Task: estimate the r²SCAN result for BaSbF5 (Pbcm).
Answer: isotropic average of the electronic dielectric tensor 2.50, mean static relative permittivity ε$_{s}$ 7.6, mean energy ⟨ħω⟩ of the polar phonon modes 43 meV and mean phonon energy 28 meV